DFT results

1. BaFe2GeSe6 (P-1): r²SCAN largest atomic moment 3.42 μB, magnetisation 0.00 T, size of the spin polarisation at Fermi level 0.00 %, lead of parallel spins over the best other order -438 meV per magnetic atom